C11H12N2O2 in #4 | r2SCAN+rVV10 | E_above_hull: 146 meV per atom | E_coh: 4.97 eV per atom | theoretical density: 1.43 g cm⁻³
Tl3HgNp3S8 in P-1 | r2SCAN+rVV10 | E_above_hull: 90 meV per atom | E_coh: 4.35 eV per atom | theoretical density: 7.17 g cm⁻³ | E_form (SOC): -1.157 eV per atom
C16H16O2S in #2 | r2SCAN+rVV10 | E_above_hull: 130 meV per atom | E_coh: 5.01 eV per atom | theoretical density: 1.41 g cm⁻³
TiRb3F7 in #127 | r2SCAN | E_above_hull: 7 meV per atom | E_coh: 4.60 eV per atom | theoretical density: 3.74 g cm⁻³; vs experimental value: TiRb3F7 (phase not stated): density = 3.63 g/cm³
C14H18F4I2N2S2 in P-1 | r2SCAN+rVV10 | E_above_hull: 273 meV per atom | E_coh: 4.34 eV per atom | theoretical density: 2.26 g cm⁻³ | E_form (SOC): -0.243 eV per atom
K3AlSb2 in Ibam | r2SCAN+rVV10 | E_above_hull: 0.0 meV per atom | E_coh: 2.58 eV per atom | theoretical density: 2.91 g cm⁻³ | E_form (SOC): -0.564 eV per atom
Al3Fe5Ca8O20 in #1 | r2SCAN+U | E_above_hull: 13 meV per atom | theoretical density: 3.89 g cm⁻³
Sr2CuP2O8 in #12 | r2SCAN | E_above_hull: 0.0 meV per atom | E_coh: 5.53 eV per atom | theoretical density: 3.85 g cm⁻³
Sc7CI12 in #146 | r2SCAN+rVV10 | E_above_hull: 0.0 meV per atom | E_coh: 4.04 eV per atom | theoretical density: 4.96 g cm⁻³
Co2La3O9 in #9 | r2SCAN+U | E_above_hull: 96 meV per atom | theoretical density: 6.96 g cm⁻³
Ga2ZnBr8 in #12 | r2SCAN+rVV10 | E_above_hull: 11 meV per atom | E_coh: 2.71 eV per atom | theoretical density: 4.24 g cm⁻³
Cs2PbMnF6 in Fm-3m | r2SCAN+U | E_above_hull: 0.0 meV per atom | theoretical density: 5.60 g cm⁻³ | E_form (SOC): -2.843 eV per atom